formula	space group	method	remark	result
Li5NdCu2	Cmcm, orthorhombic	r²SCAN	4f moments left out	net moment 0.00 μB/formula unit
Y<sub>3</sub>Mn<sub>2</sub>Ge<sub>7</sub>	Cmmm, #65	r²SCAN	-	net magnetic moment 0.00 μB/formula unit
BaInS2Cl	Pmc21, orthorhombic	r2SCAN+rVV10	-	magnetic moment per formula unit 0.00 μB
L12 FeNi<sub>3</sub>	Pm-3m, #221	optB88-vdW	-	net moment per formula unit 4.75 μB
SnGeSi2	I-42d	r²SCAN	-	total magnetic moment per formula unit 0.00 μB
Cd<sub>5</sub>Ni<sub>2</sub>O<sub>8</sub>	Immm, #71	r²SCAN	-	total spin moment 0.00 μB/formula unit
MnCo<sub>3</sub>Cr<sub>8</sub>O<sub>16</sub>	P-4m2, #115	PBE+U	another spin order may be lower	total spin moment per formula unit 10.00 μB
K<sub>2</sub>CoBr<sub>2</sub>Cl<sub>4</sub>	C2/m, #12	r2SCAN+U+rVV10	-	total spin moment 1.01 μB/formula unit
Ba<sub>2</sub>GaO<sub>3</sub>Cl	P4/nmm, #129	r2SCAN+rVV10	-	magnetic moment per formula unit 0.00 μB
CsPaI<sub>6</sub>	I4<sub>1</sub>, #80	PBE	-	total moment μ<sub>tot</sub> 0.00 μB per formula unit
Th<sub>3</sub>GaN	Pm-3m, #221	r²SCAN	-	total magnetic moment 0.00 μB per formula unit
CuScPCl	R3m, #160	vdW-DF	-	total magnetic moment 0.00 μB per formula unit
BaSrBiSbO<sub>6</sub>	R3, #146	r2SCAN+rVV10	-	total magnetic moment 0.00 μB per formula unit
triclinic magnesium pyroborate	-	HSE06	-	net magnetic moment per f.u. 0.00 μB
BaMnO<sub>2</sub>S	P4/mmm, #123	RPBE	another spin order may be lower	magnetic moment 3.44 μB/formula unit
Mg2NiRhO6	R3	r2SCAN+U	-	total magnetic moment 1.0 μB/formula unit
DyFe4Si2	P42/mnm, tetragonal	PBEsol	another spin order may be lower	total spin moment per formula unit 8.47 μB
Cs<sub>2</sub>FeNiF<sub>6</sub>	R3m, #160	PBE+U	another spin order may be lower	total magnetic moment per formula unit 2.0 μB
gamma′-trinickel aluminide	-	r2SCAN+rVV10	-	net magnetic moment 0.91 μB per formula unit
Zr<sub>9</sub>C<sub>2</sub>N<sub>4</sub>	P-3c1, #165	r²SCAN	-	total spin moment per formula unit 0.57 μB
Heusler Ru<sub>2</sub>TiSn	Fm-3m, #225	r2SCAN+rVV10	-	total magnetic moment 0.00 μB per formula unit
trifluorosilane	Pnma, #62	r2SCAN+D4	-	total magnetic moment 0.00 μB per formula unit
BaP<sub>4</sub>Te<sub>2</sub>	Pnma, #62	r2SCAN+rVV10	-	total magnetic moment 0.00 μB/formula unit
Cs<sub>5</sub>Na<sub>4</sub>Ce<sub>3</sub>F<sub>18</sub>	Cm, #8	r2SCAN+U	the magnetic order is undecided	total magnetic moment 3.0 μB per formula unit